Q: What does r²SCAN give for Sb at infinite dilution in B20 cobalt monosilicide (remark: it replaces Si)?
A: The heat of solution at saturation is 2.21 eV and the change of volume is 9.7 Å³ per solute atom.

Task: estimate the r²SCAN result for rhombohedral thorium nitride fluoride (R-3m, #166) (under biaxial strain of +0.75% in the (0001) plane).
Answer: lowest optical phonon at the zone centre (negative if imaginary) 98.37 cm⁻¹

Q: What does r2SCAN+rVV10 with HSE06 band edges give for Li on the Zn site (Li_Zn) in cubic Mg3ZnTe4 (P-43m, #215) (remark: further charges may be stable)?
A: The unpaired electrons (charge 0) is 1 and the unpaired electrons (charge -1) is 0.00.

Q: What does r²SCAN give for orthorhombic Ra(BF4)Cl (Pmn2_1, #31)?
A: The electron density of states mass is 0.46 m_e, the effective density of conduction states at 300 K is 7.9e+18 per cm³, the distance to the next conduction band is 0.88 eV, the hole mass is 2.4 m_e, the hole density of states mass is 7.9 m_e and the effective density of valence states at 300 K is 5.5e+20 per cm³.

Q: What does r2SCAN+rVV10 give for K4CuAgSb2 (C2/m)?
A: The quadrupole coupling size (Sb) is 105 MHz and the highest NQR line (Sb) is 30.6 MHz.

Q: What does r²SCAN give for monoclinic Bi2MgAlO6 (P2_1/c, #14)?
A: The mean Bader basin volume (Bi) is 15.6 Å³, the mean Bader basin volume (Mg) is 4.5 Å³, the mean Bader basin volume (Al) is 3.2 Å³ and the mean Bader basin volume (O) is 12.5 Å³.

Task: estimate the r²SCAN result for rhombohedral Fe2Co2NiAl5 (R-3m, #166) (remark: the magnetic order is undecided).
Answer: net moment 0.0 μB per atom

Q: What does r²SCAN give for Ti2Pd9Cu (P4/mmm)?
A: The field gradient Vzz (Ti) is -0.06 ×10²¹ V/m², the field gradient's asymmetry (Ti) is 0.00, the quadrupole coupling size (Ti) is 0.362 MHz, the highest NQR line (Ti) is 0.078 MHz, the field gradient Vzz (Cu) is 0.84 ×10²¹ V/m² and the field gradient's asymmetry (Cu) is 0.00.